Calculated properties

With r2SCAN, we obtain for NiGaP [F-43m, no. 216] (on the lattice of NiAlP) a mean NN distance of 2.349 Å and an average nearest-neighbor distance at the 4-coordinate Ga site of 2.349 Å.
Calculations on InSbSSe2 [P3m1, no. 156] (+3% shear strain between [11-20] and [1-100]) with r2SCAN+D3(BJ) yield a mean NN distance of 2.691 Å, a shortest In nearest-neighbour distance of 2.642 Å and a longest In bond length in the first coordination shell of 2.961 Å.
Calculations on rubidium manganese trichloride (RbMnCl3) [P4/mbm, no. 127] (spins 120° spiral) with PBEsol yield a mean NN distance of 2.696 Å.
Calculations on BaAsF [Cmcm, no. 63] (+2% biaxial strain in the (001) plane, other dimensions held) with r2SCAN yield a mean NN distance of 2.609 Å, a shortest F nearest-neighbour distance of 2.667 Å and a longest F bond length in the first coordination shell of 2.704 Å.
Calculations on the (001) surface of NbPtAu [Cmcm] (4.6 Å film) with r2SCAN yield a mean NN distance of 2.721 Å, a vertical distance between the film's topmost and bottommost nuclei of 2.868 Å and a minimum atomic pair distance r_min of 2.672 Å.
With r2SCAN+D3(BJ), we obtain for a sheet of InGa3Se3S [Pm] (2 layers) a mean NN distance of 2.431 Å, an out-of-plane distance between the outermost atoms of 13.22 Å and a mean interlayer spacing ⟨d⟩ of 8.146 Å.
With r2SCAN, we obtain for Ge2Si [P3m1] (-2.25% biaxial strain in the (0001) plane, other dimensions held) a mean NN distance of 2.375 Å, a shortest Si nearest-neighbour distance of 2.369 Å and a longest Si bond length in the first coordination shell of 2.386 Å.
With r2SCAN, we obtain for TiNbCN [P4/mmm, no. 123] (on the lattice of ZrNbCN) a mean NN distance of 2.259 Å and an average nearest-neighbor distance at the 6-coordinate Ti site of 2.270 Å.
With PBEsol, we obtain for manganese aluminum boride MAB phase (+2.4% biaxial strain in the (100) plane, other dimensions held) a mean NN distance of 2.013 Å, a shortest Al nearest-neighbour distance of 2.317 Å and a longest Al bond length in the first coordination shell of 2.317 Å.
With HSE06, we obtain for FrKNaSb [P-3m1, no. 164] (on the lattice of FrRbNaSb) a mean NN distance of 3.573 Å and an average nearest-neighbor distance at the 11-coordinate K site of 3.780 Å.
With r2SCAN, we obtain for PbSi6CGe6 [Cm, no. 8] (+1% biaxial strain in the (001) plane, other dimensions held) a mean NN distance of 2.299 Å, a shortest Si nearest-neighbour distance of 1.942 Å and a longest Si bond length in the first coordination shell of 2.452 Å.
Calculations on wurtzite ZnTe [P63mc] (+1.12% shear strain between [1-100] and [11-20]) with r2SCAN yield a mean NN distance of 2.643 Å, a shortest Te nearest-neighbour distance of 2.643 Å and a longest Te bond length in the first coordination shell of 2.651 Å.
With r2SCAN, we obtain for Y2Ni2Ga3 [C2/m] (+4.5% shear strain between [010] and [001]) a mean NN distance of 2.552 Å, a shortest Ni nearest-neighbour distance of 2.434 Å and a longest Ni bond length in the first coordination shell of 3.017 Å.
With r2SCAN, we obtain for the (100) TiPtSi2 surface [Pmn2_1, no. 31] (4.0 Å film) a mean NN distance of 2.446 Å, a vertical distance between the film's topmost and bottommost nuclei of 2.282 Å and a minimum atomic pair distance r_min of 2.408 Å.
Calculations on tantalum monocarbide (TaC) [P-62m, no. 189] (-3% biaxial strain in the (10-10) plane, other dimensions held) with r2SCAN yield a mean NN distance of 2.122 Å, a shortest C nearest-neighbour distance of 2.106 Å and a longest C bond length in the first coordination shell of 2.163 Å.
With r2SCAN, we obtain for Sr4GaSi3 [Pmm2] (+1% uniaxial strain along [001], other dimensions held) a mean NN distance of 2.911 Å, a shortest Ga nearest-neighbour distance of 2.553 Å and a longest Ga bond length in the first coordination shell of 2.553 Å.
With HSE06, we obtain for the (11-20) surface of ilmenite-type ZnSiO3 [R-3] (9.5 Å film) a mean NN distance of 1.765 Å, a vertical distance between the film's topmost and bottommost nuclei of 9.233 Å and a minimum atomic pair distance r_min of 1.615 Å.
Calculations on the (111) Hf3Si surface [Pm-3m, no. 221] (7.3 Å film) with r2SCAN yield a mean NN distance of 2.954 Å, a vertical distance between the film's topmost and bottommost nuclei of 4.843 Å and a minimum atomic pair distance r_min of 2.940 Å.
With HSE06, we obtain for barium yttrium oxide (BaY2O4) [Cmcm, no. 63] (on the lattice of BaLa2O4) a mean NN distance of 2.388 Å and an average nearest-neighbor distance at the 6-coordinate Y site of 2.409 Å.
Calculations on Hf2Mo [Cmcm] (on the lattice of Ta2Mo) with r2SCAN yield a mean NN distance of 2.650 Å and an average nearest-neighbor distance at the 14-coordinate Hf site of 3.013 Å.
Calculations on ScCsTe2O8 [P-3m1, no. 164] (on the lattice of ScCsSe2O8) with HSE06 yield a mean NN distance of 1.927 Å and an average nearest-neighbor distance at the 4-coordinate Te site of 1.783 Å.
Calculations on iron trigallide (FeGa3) [P4_2/mnm, no. 136] (+4.5% shear strain between [100] and [001]) with r2SCAN yield a mean NN distance of 2.352 Å, a shortest Ga nearest-neighbour distance of 2.332 Å and a longest Ga bond length in the first coordination shell of 2.526 Å.
Calculations on FeC6Ge2N6 [P-3, no. 147] (at 2 GPa) with r2SCAN+rVV10 yield a mean NN distance of 1.326 Å, a shortest Fe nearest-neighbour distance of 1.859 Å and a longest Fe bond length in the first coordination shell of 1.859 Å.
With r2SCAN, we obtain for Pd6BiAs [R-3m, no. 166] (+1.5% uniaxial strain along [0001], other dimensions held) a mean NN distance of 2.644 Å, a shortest As nearest-neighbour distance of 2.495 Å and a longest As bond length in the first coordination shell of 2.719 Å.
Calculations on Mg2IrZnO6 [R3, no. 146] (+1.5% shear strain between [11-20] and [0001]) with r2SCAN yield a mean NN distance of 1.963 Å, a shortest Ir nearest-neighbour distance of 1.929 Å and a longest Ir bond length in the first coordination shell of 1.971 Å.
With r2SCAN, we obtain for Zr3Nb3Ir2 [Pmm2, no. 25] (on the lattice of Ti3Nb3Ir2) a mean NN distance of 2.590 Å and an average nearest-neighbor distance at the 14-coordinate Zr site of 2.949 Å.
With PBEsol, we obtain for Co2Pd2Pt [I4mm, no. 107] (on the lattice of Co2Pd2Ni) a mean NN distance of 2.480 Å and an average nearest-neighbor distance at the 12-coordinate Pt site of 2.627 Å.
With r2SCAN, we obtain for RhAuSn2 [P-3m1, no. 164] (on the lattice of NiAuSn2) a mean NN distance of 2.658 Å and an average nearest-neighbor distance at the 8-coordinate Rh site of 2.659 Å.
Calculations on the (110) surface of Hf3MnIr2 [P4/mmm] (4.6 Å film) with r2SCAN yield a mean NN distance of 2.656 Å, a vertical distance between the film's topmost and bottommost nuclei of 2.452 Å and a minimum atomic pair distance r_min of 2.645 Å.
With r2SCAN, we obtain for the (100) SrAu2Sn2 surface [P2_1/m, no. 11] (9.5 Å film) a mean NN distance of 2.856 Å, a vertical distance between the film's topmost and bottommost nuclei of 8.094 Å and a minimum atomic pair distance r_min of 2.713 Å.
Calculations on the (110) Al2SiSe surface [I-42d, no. 122] (4.0 Å film) with r2SCAN yield a mean NN distance of 2.380 Å, a vertical distance between the film's topmost and bottommost nuclei of 2.894 Å and a minimum atomic pair distance r_min of 2.372 Å.
Calculations on Li2HgSnSSe3 [Cm] with PBEsol (remark: doubtful) yield a mean NN distance of 2.471 Å.